Computed values

Crystal  Symmetry  System  Functional  Remark  Result
BaSi2B2O8  Pnma  -  r²SCAN  -  hydrostatic pressure coefficient of the energy gap 118 meV/GPa; theoretical ∂E$_{g}$/∂(ln V) -7.71 eV; theoretical logarithmic volume derivative of the minimum direct bandgap -8.25 eV; bulk modulus B 65.1 GPa
Ba3InSn8  P3m1  -  r²SCAN  -  V$_{zz}$(In) -2.69 ×10²¹ V/m²; η$_{Q}$(In) 0.00; In quadrupolar coupling constant C$_{Q}$ (absolute value) 50.3 MHz; highest ν$_{NQR}$(In) 8.38 MHz
Ba$_{3}$SnS$_{4}$  Pm-3m, No. 221  -  r²SCAN+rVV10  -  average atomic basin volume of barium from Bader analysis 26.6 Å^3; average atomic basin volume of tin from Bader analysis 28.1 Å^3; average atomic basin volume of sulfur from Bader analysis 34.5 Å^3
ZrSe$_{2}$S  P2$_{1}$/m, No. 11  -  r²SCAN+rVV10 shifted to the HSE06 gap  -  n(589 nm, E ⊥ ab) 3.09; n$_{b}$(589 nm) 3.28; a-axis refractive index at 589 nm 4.10
HfNbMn3Al  P63mc  (11-20) surface  r²SCAN  -  E$_{surf}$ 2.16 J m⁻²
MnCoIrAl  F-43m, No. 216  -  r²SCAN  -  G-modulus 101 GPa; elastic modulus 256 GPa; ν 0.27; crystallographic density D$_{x}$ 10.6 g/cc; bulk modulus B 186 GPa; universal elastic anisotropy index 1.1
Ag$_{9}$Pt  P4/mmm, No. 123  -  GGA-PBEsol  -  average DOS within approximately ±0.2 eV of the Fermi level 0.295 states/eV per atom; G$_{VRH}$ 39.89 GPa; VRH-averaged elastic modulus E 108.6 GPa; C11 209.4 GPa; C12 71.30 GPa; C13 113.5 GPa
CuBO2  I-42d  Cu vacancy  r²SCAN with HSE06 band edges  further charges may be stable; Its formation energy is below zero at every Fermi level, so either the crystal takes up this defect in bulk, or a competing phase that would limit it isn't listed  charge-state transition level (0/1-) referenced to the VBM 1.11 eV; charge-state transition level (0/1-) under the CBM 1.80 eV
La$_{2}$RhAgGa  P2$_{1}$/m, No. 11  -  r²SCAN  -  Ga quadrupolar coupling constant C$_{Q}$ (absolute value) 33.4 MHz; highest ν$_{NQR}$(Ga) 17.6 MHz
Rb2Li2CaZnSe4  C222  +3.38% shear strain between [010] and [001]  PBEsol+D3(BJ)  -  energy relative to the unstrained structure 0.995 meV/atom; shear stress τ 0.380 GPa
TlBiNiCl$_{6}$  P312, No. 149  -  r²SCAN+U+rVV10  -  energy above the convex hull 53 meV/atom; crystallographic density D$_{x}$ 4.33 g/cc; DFT+SOC formation energy -1.015 eV atom⁻¹
Li2Mn2Cl7  C2/m  -  r²SCAN+U+rVV10  -  energy above the convex hull 90 meV/atom; crystallographic density D$_{x}$ 2.30 g/cc
a-Al$_{2}$O$_{3}$/Lu$_{3}$Bi interface  -  -  r²SCAN  a learned potential made the glass; this method failed a lab check: effective work function on HfO₂  effective work function 3.29 eV
Na$_{2}$Al$_{2}$Si$_{3}$O$_{10}$·2H$_{2}$O  Fdd2, No. 43  -  r²SCAN  -  largest longitudinal component of the piezoelectric stress tensor in any direction 0.27 C m⁻²; highest longitudinal piezoelectric charge constant d 5.0 pC/N; highest shear-mode piezoelectric charge coefficient 9.5 pC/N; abs(d$_{h}$) 0.2 pC/N; longitudinal g$_{max}$ 116 mV m/N; square of the maximum thickness-mode electromechanical coupling factor 2.0 %
AlB$_{3}$P$_{4}$  Cm, No. 8  +0.8% biaxial strain in the (010) plane  r²SCAN  -  energy relative to the unstrained structure 1.829 meV/atom; average in-plane stress (tensile positive) 2.772 GPa
Na$_{2}$VCl$_{4}$  Cmmm, No. 65  -  r²SCAN+U shifted to the HSE06 gap  -  static index of refraction (electronic only) 1.64; high-frequency dielectric constant ε$_{∞}$ 2.68; refractive index n (λ = 589 nm) 1.66; long-wavelength birefringence 0.028; birefringence at 589 nm 0.031; Abbe number V$_{d}$ 47